Simulation summary

## tetragonal In3Y6O2 (I4/mmm)
r²SCAN+rVV10 results
unit cell volume (22 atoms): 535.3 Å³

## BN (F-43m)
DFT-LDA results
unit cell volume (8 atoms): 45.92 Å³

## pyrite-type RuS2 (Pa-3)
r²SCAN+rVV10 results
volume of the unit cell: 177.2 Å³
number of formula units Z: 4

## beta-quartz GeO2 (P6_222)
DFT (PBE) results
unit cell volume (9 atoms): 151.5 Å³

## stannite-type InZn2CuSe4
r2SCAN meta-GGA results
unit-cell volume (16 atoms): 377.8 Å³

## cubic Li2CuSb (Fm-3m)
DFT (PBEsol) results
unit cell volume (Z = 4): 244.5 Å³
volume per atom: 15.28 Å³

## tetragonal InCuNi2 (P4/mmm)
vdW-DF3-opt2 results
unit cell volume (Z = 1): 51.82 Å³

## tetragonal CdAgCuGeTe4 (I-4)
HISS results
volume of the conventional unit cell: 482.6 Å³
number of formula units Z: 2

## cubic W5Ti3 (Im-3m)
HSE06 hybrid DFT results
unit cell volume (Z = 2): 252.2 Å³
volume per atom: 15.76 Å³

## orthorhombic Pd6SiBi2 (Immm)
r2SCAN meta-GGA results
cell volume (Z = 2): 338.6 Å³
volume per atom: 18.81 Å³

## L1₁-ordered CuPt
DFT (PBEsol) results
cell volume V (hexagonal axes): 80.39 Å³
number of atoms in the cell: 6
volume per atom: 13.40 Å³

## RbCu2TaS4 (C2/m)
r2SCAN meta-GGA results
volume of the unit cell (Z = 2): 344.8 Å³
volume per atom: 21.55 Å³

## tetragonal CuMn2Ge (P4/mmm)
DFT (PBEsol) results
cell volume: 48.56 Å³
number of formula units Z: 1

## GaAlSb2 (P-4m2)
PET-OMat-S+D3(BJ) (machine-learned potential) results
volume of the conventional unit cell: 116.0 Å³
number of atoms in the cell: 4
volume per atom: 29.00 Å³

## Au3SiTe4 (I-42m)
PET-OMat-S (machine-learned potential) results
unit cell volume: 485.9 Å³
number of atoms in the cell: 16

## orthorhombic Ag2Nb (Immm)
r2SCAN meta-GGA results
cell volume (Z = 2): 103.1 Å³

## orthorhombic PdPbO2 (Imma)
r2SCAN meta-GGA results
unit cell volume: 243.5 Å³
number of atoms in the cell: 16

## orthorhombic MoWZnO4 (Ima2)
r²SCAN+U results
cell volume V: 333.5 Å³
number of atoms in the cell: 28
volume per atom: 11.91 Å³

## orthorhombic Cd5Gd (Cmmm)
r2SCAN meta-GGA results
conventional cell volume: 277.0 Å³
number of formula units Z: 2
volume per atom: 23.08 Å³

## CuIn3P2S2 (P-4m2)
DFT-LDA results
conventional cell volume: 182.0 Å³
number of formula units Z: 1
volume per atom: 22.75 Å³

## Hf4Si4TeS3 (I4mm)
DFT (PBEsol) results
unit-cell volume: 427.9 Å³
number of atoms in the cell: 24

## rhombohedral In4MgGeSe8 (R3m)
r²SCAN+rVV10 results
unit-cell volume (hexagonal axes, Z = 3): 1092 Å³

## 3R-WSe2 (R3m)
vdW-DF2 results
unit cell volume (hexagonal axes): 213.8 Å³
number of formula units Z: 3

## orthorhombic ZnZr2N (Cmcm)
r²SCAN+rVV10 results
unit cell volume (Z = 4): 247.5 Å³
volume per atom: 15.47 Å³

## trigonal MgGeN2 (P3m1)
DFT (PBE) results
unit-cell volume: 49.24 Å³
number of atoms in the cell: 4
volume per atom: 12.31 Å³

## hexagonal AlScN2 (P-6m2)
PET-MAD-S 1.6 (machine-learned potential) results
conventional cell volume: 46.82 Å³
number of atoms in the cell: 4
volume per atom: 11.70 Å³

## orthorhombic RbAsO2 (Pbcm)
r2SCAN meta-GGA results
unit cell volume: 318.2 Å³
number of formula units Z: 4

## monoclinic Ga2ZnSiN4 (Pc)
r2SCAN meta-GGA results
volume of the unit cell (80 atoms): 864.8 Å³

## cubic Al4Ag3Ni5Ti4 (P-43m)
r2SCAN meta-GGA results
unit cell volume: 223.7 Å³
number of formula units Z: 1
volume per atom: 13.98 Å³

## rhombohedral ScBiO3 (R3c)
HSE06 hybrid DFT results
unit cell volume (hexagonal axes, Z = 6): 418.2 Å³
volume per atom: 13.94 Å³

## cubic ZnLi2Ge (F-43m)
r2SCAN meta-GGA results
unit cell volume (Z = 4): 226.7 Å³

## orthorhombic PdLaCa (Cmcm)
DFT (PBEsol) results
unit-cell volume: 362.6 Å³
number of atoms in the cell: 12